| formula | space group | system | method | remark | work function [eV] | lab value |
|---|---|---|---|---|---|---|
| barium disilicide | #12 | (010) face, 8.3 Å thick film | DFT-PBEsol | - | 3.47 | - |
| LiCu3 | #139 | (100) face | DFT-r2SCAN | - | 3.84 | - |
| BaAg | #62 | (100) face, Ag-terminated, with Ba beneath | DFT-r2SCAN | - | 3.00 | - |
| CdSnBi2 | #122 | (102) face | r2SCAN+rVV10 | - | 4.18 | - |
| Mo4CrSi3 | I4/mcm | (110) surface, ending in half a plane of Si over 2 Mo | DFT-r2SCAN | - | 4.77 | - |
| Ba2ZrTaO6 | Fm-3m | (110) surface, ending in half a plane of O over Ba2ZrTaO2 | DFT-r2SCAN | - | 3.56 | - |
| Re4Os4Ge3Si10 | #15 | (21-1) face | DFT-r2SCAN | - | 4.77 | - |
| BaSrNi4Ge2 | #187 | (10-10) face, BaNi2-terminated, with SrNi2 beneath | DFT-r2SCAN | - | 2.68 | - |
| BaSn3 | #194 | (0001) face, BaSn3-terminated, with BaSn3 beneath | DFT-r2SCAN | - | 3.51 | - |
| TaNiAl2 | - | (110) film, about 8 Å thick (on the ordered crystal's own axes), with Ge for the outermost Al | TASK | doubtful | 3.79 | - |
| Lu2FeAl3 | #166 | (01-12) face | DFT-r2SCAN | - | 3.65 | - |
| hexagonal pentatitanium trisilicide | - | (0001) face, terminated by 2 Ti, with Ti3Si3 beneath | DFT-r2SCAN | - | 2.85 | Ti5Si3 (P63/mcm): work function = 3.71 eV |
| L12 Fe3Ga | Pm-3m | (111) surface, ending in Fe3Ga over Fe3Ga | DFT-r2SCAN | - | 4.74 | - |
| Zr3Ti3SiAs2 | #189 | (10-10) face, Zr-terminated, with As beneath | DFT-r2SCAN | - | 3.64 | - |
| GeO | - | P substituting for O in a sheet, 1 in 16 | r2SCAN+rVV10 | - | 5.29 | - |
| Ni4Cd2Ga3 | #139 | (001) face, spin-unpolarized | DFT-r2SCAN | - | 3.99 | - |